First-principles data

GGA-PBEsol predicts that Ti$_3$CrMn$_4$ in No. 123 has a spin polarization near the Fermi level of -13.83 % and a largest local magnetic moment (spin contribution) of 0.386 μ_B.

r²SCAN gives the (01-12) surface of NaLi3BaB6O12 in R-3 (ending in O over B, from the bulk band edges) a surface ionization energy of 5.97 eV.

r²SCAN gives LaCo$_2$Ga$_9$ in No. 191 a NN Co–Ga separation of 2.25 angstrom and a NN La–Ga separation of 3.41 angstrom.

PET-MAD-S 1.6 (machine-learned potential) gives Fr$_2$K$_2$OCl$_2$ in No. 139 a highest zone-center phonon frequency of the computed cell of 257.9 1/cm.

OFR2 predicts that NaMnF$_3$ in No. 62 has a formation energy of -2.52 eV/atom.

r²SCAN gives the (21-31) surface of NdCu3S3 in P-31m a γ$_{surf}$ of 0.54 J m⁻².

r2SCAN with HSE06 band edges predicts that an indium dopant on a zinc site in ZnP$_2$S$_6$ in No. 15 (remark: further charges may be stable) has an ε(+1/-1) − E$_v$ of 1.84 eV, an E$_c$ − ε(+1/-1) of 1.20 eV, an ε(-1/-3) − E$_v$ of 2.11 eV and an E$_c$ − ε(-1/-3) of 0.94 eV.

r2SCAN+U+rVV10 shifted to the HSE06 gap predicts that NaCdMnCl$_5$ in No. 15 has a static refractive index n(0) of 1.73, an electronic contribution to the dielectric constant of 3.00, a n(589 nm) of 1.76, a long-wavelength refractive-index anisotropy of 0.013, an optical anisotropy Δn (589 nm) of 0.015 and an Abbe number V$_d$ of 36.

BEEF-vdW gives cubic perovskite CsCaCl$_3$ in No. 221 a computed direct band gap of 5.74 eV.

r²SCAN gives K6PbF8 in R-3 an average Bader volume of K of 19.0 Å^3, an average Bader volume of Pb of 20.3 Å^3 and an average Bader volume of F of 17.4 Å^3.

r²SCAN gives RbLaCr$_2$O$_8$ in No. 126 a formation energy of -2.43 eV/atom.

r²SCAN gives SrAg3Ge in I4mm a volume per atom of 22.6 Å³/atom.